DFT results

DFT (r2SCAN) gives YPd6In (space group P4/mmm) a states at the Fermi level of 0.64 per eV per atom.